First-principles data

At the HSE06 hybrid DFT level, Al1 Ca1 Ga3 in I-4m2, #119 (remark: doubtful: it includes the strain energy of another functional's geometry) shows an E_f of -0.4 eV per atom.
At the r2SCAN meta-GGA level, Cr1 Ti2 V3 in R-3m, #166 shows a magnetic moment on the titanium atom of 0.34 Bohr magnetons, a magnetic moment on the vanadium atom of 0.65 Bohr magnetons and a magnetic moment on the chromium atom of -1.39 Bohr magnetons.
According to r2SCAN+rVV10, Ca5 Sn1 Te6(101) surface in C2/m, #12 (outermost layer Ca2Te2 (out of Ca5 Sn1 Te6), subsurface Ca5 Sn1 Te6 and, on the other side, outermost layer Ca3SnTe4 (out of Ca5 Sn1 Te6), subsurface Ca5 Sn1 Te6) has an avg. surface energy γs of 0.65 J/m2 and an average tensile surface stress (τ11 + τ22)/2 of 0.4 N/m.
At the r2SCAN+rVV10 with HSE06 band edges level, a Se-on-Si antisite in silicon diselenide in P2_1/c, #14 (4e (0.34, 0.15, 0.72), under optimal growth conditions for forming this defect) shows a defect formation enthalpy with the Fermi energy at midgap of 1.21 eV.
At the r2SCAN meta-GGA level, As1 Ge3 Pb1 Sb3 Sr2 in Cm, #8 shows a mass density of 5.847 g cm⁻³, a mean nearest-neighbour distance of 2.842 Å, a lattice parameter a of 18.60 Å, a lattice parameter b of 4.301 Å, a c-axis length of 7.458 Å and a ∠(a, c) of the conventional cell of 97.89 degrees.
At the r2SCAN+U level, Cu1 F4 Sr1 in I4_1/a, #88 shows a mean Bader atomic volume of strontium of 15.9 Å3, a mean Bader atomic volume of copper of 11.8 Å3 and a mean Bader atomic volume of fluorine of 14.7 Å3.
At the r2SCAN meta-GGA level, MnFePtAl in F-43m shows an E_f of -0.5 eV per atom.
According to r2SCAN + SOC, MgScRhO4 in Imma has an intrinsic S at T = 900 K (DOS scattering model) of -671 μV/K.
According to r2SCAN+rVV10, amorphous Ge15S50Te35 (remark: a learned potential made the glass; its conductivities tend to be high) has a κ_min (Cahill-Pohl, 300 K) of 0.29 W/(m K), a high-T Cahill-Watson-Pohl minimum thermal conductivity of 0.29 W/(m K), a longitudinal elastic wave speed of 2.40 km/s and a transverse sound velocity of 1.33 km/s.
According to r2SCAN meta-GGA, Ga1 Si3 V12 in Pmmm, #47 has an E_f of -0.4 eV per atom.
According to HSE06 + SOC, CaYCuTe3 in P21/m has a number density of carriers of each sign without doping at 600 K of 7.1e+15 per cm³ and a number density of carriers of each sign without doping at 900 K of 2.6e+17 per cm³.
According to r2SCAN meta-GGA, Ce2Ni3CuSi4 in P-4m2 has a mean Bader atomic volume of cerium of 18.6 Å3, a mean Bader atomic volume of nickel of 14.4 Å3, a mean Bader atomic volume of copper of 13.6 Å3 and a mean Bader atomic volume of silicon of 15.1 Å3.
According to r2SCAN meta-GGA, Ge2 Ni4 Sc1 Si2 Zr2 in Immm, #71 has a Ge 4s orbital occupancy per atom of 1.4, a germanium 4s band centre (filled states only, Fermi level at zero) of -9.21 eV, a Ge 4p orbital occupancy per atom of 3.1, a germanium 4p band centre (filled states only, Fermi level at zero) of -3.26 eV, a Si 3p orbital occupancy per atom of 3.2 and a silicon 3p band centre (filled states only, Fermi level at zero) of -3.89 eV.
At the r2SCAN meta-GGA level, N12 P6 S1 Zn4 in I-43m, #217 shows an average second-order on-site IFC of Zn atoms of 149 N/m, an average second-order on-site IFC of P atoms of 786 N/m, an average second-order on-site IFC of N atoms of 461 N/m and an average second-order on-site IFC of S atoms of 144 N/m.
At the r2SCAN+rVV10 level, the (001) surface of Ba2GeS4 in Pnma (ending in Ba over 2 S, from the bulk band edges) shows a surface electron affinity of 2.1 eV.
At the r2SCAN+U level, titanium(III) oxide in Immm, #71 shows a me* along b of 1.4 m0, a me* along a of 3.3 m0 and an effective electron mass in the c direction of 3.6 m0.